[r²SCAN] tetragonal MnCo5Ga4 [P4/mmm, No. 123]: energy of formation = -0.2 eV/atom
[r²SCAN with HSE06 band edges] NdCuS2 [P21/c], Cu on Nd's site: unpaired electrons outside 4f shells (charge 0) = 0.00, unpaired electrons outside 4f shells (charge -1) = 1, unpaired electrons outside 4f shells (charge -2) = 0.00
[r²SCAN+rVV10] amorphous Hf67Mg33 oxide (remark: a learned potential made the glass): density = 8.00 g/cm³
[r²SCAN] tetragonal ScMgPt2 [P4/mmm, No. 123]: states at the Fermi level per eV per atom of its element (Sc 3d) = 0.39, states at the Fermi level per eV per atom of its element (Pt 5d) = 0.13
[r²SCAN+U] RbSrNpCl6 [P-31c]: quadrupole coupling size (Sr) = 18.1 MHz, highest NQR line (Sr) = 3.02 MHz, field gradient Vzz (Cl) = -2.65 ×10²¹ V/m², field gradient's asymmetry (Cl) = 0.91, quadrupole coupling size (Cl) = 5.23 MHz, highest NQR line (Cl) = 2.96 MHz
[r²SCAN] Sc4PdIn3 [P4/mmm] (remark: metallic, and in good metals electrons carry most of the heat): bulk over shear modulus = 2.23, longitudinal sound speed = 4.51 km/s, transverse sound speed = 2.39 km/s, mean sound speed = 2.67 km/s, Debye temperature = 287 K, minimum lattice thermal conductivity = 0.67 W/(m K)
[MACE-MPA-0 (machine-learned potential)] rhombohedral Cd2AlBiO6 [R3, No. 146]: lowest optical phonon at the zone centre (negative if imaginary) = 100.3 cm⁻¹
[HSE] tetragonal Sr2MnHfO6 [I4/m, No. 87]: computed band gap = 3.5 eV
[r²SCAN] tetragonal Ga2NAs [P-4m2, No. 115], on the lattice of Ga2NP (remark: without LO-TO splitting): top optical phonon = 565 cm-1
[GGA-PBEsol] tetragonal KLaTi2O6 [P4/mmm, No. 123]: volume = 12 Å³/atom
[HSE] monoclinic YAgSn2Se4 [P2/m, No. 10], (100) facet, terminated by a half layer of AgSn, with 2 Se beneath, from the bulk band edges: surface electron affinity = 3.1 eV
[r²SCAN+rVV10] monoclinic Li2BeSnTe4 [Pc, No. 7]: density = 4.62 g/cm³, energy above competing phases = 12 meV/atom, cohesive energy = 3.19 eV/atom
[r²SCAN] monoclinic Y4Cu5Zn3 [Pm, No. 6]: mean Bader basin volume (Y) = 16.1 Å³, mean Bader basin volume (Cu) = 19.5 Å³, mean Bader basin volume (Zn) = 19.2 Å³
[GGA-PBEsol] tetragonal RuAl7 [P4/mmm, No. 123]: bulk modulus = 112 GPa
[r²SCAN] orthorhombic Ag4InGa3 [Imm2, No. 44]: colour CIELAB (L*) = 91, colour CIELAB (a*) = -1, colour CIELAB (b*) = 1, colour CIELAB (C*) = 1
[HSE] tetragonal HgSnBi2 [I-42d, No. 122]: computed band gap with spin-orbit coupling = 0.00 eV
[r²SCAN] orthorhombic YSc3In4 [Pmma, No. 51]: nearest neighbours (Sc–In) = 3.12 Å, nearest neighbours (Y–In) = 3.20 Å
[r²SCAN] monoclinic YZr5 [Cm, No. 8]: interband ε2 (0.5 eV) = 68, interband ε2 (0.75 eV) = 62, interband ε2 (1 eV) = 43, interband ε2 (1.25 eV) = 35, interband ε2 (1.5 eV) = 32, interband ε2 (2 eV) = 28
[r²SCAN] cubic Fe7PtN2 [Fm-3m, No. 225]: site moments (Pt) = 0.37 μB, site moments (N) = 0.06 μB
[r²SCAN] tetragonal Mn2FeGa2Al [P4/nmm, No. 129]: volume = 14 Å³/atom
[r²SCAN] rock-salt ZrN [Fm-3m], dilute Rh solute (remark: it replaces Zr; with a chemical potential of -2.72 eV for the replaced atom): heat of solution from its element = 2.00 eV
[r²SCAN+U] langasite-type Sr3Fe3SbSi2O14: rms displacement along one axis at 0 K (Sr) = 0.043 Å, rms displacement along one axis at 0 K (Fe) = 0.042 Å, rms displacement along one axis at 0 K (Sb) = 0.032 Å, rms displacement along one axis at 0 K (Si) = 0.044 Å, rms displacement along one axis at 0 K (O) = 0.062 Å
[HSE] C26H26N2O3S [P1]: computed least direct gap = 2.30 eV, computed band gap with spin-orbit coupling = 2.25 eV
[r²SCAN] Sc5Pt4In [P4/mmm]: reflectance (450 nm) = 28 %, reflectance (550 nm) = 46 %, reflectance (633 nm) = 53 %, reflectance (650 nm) = 55 %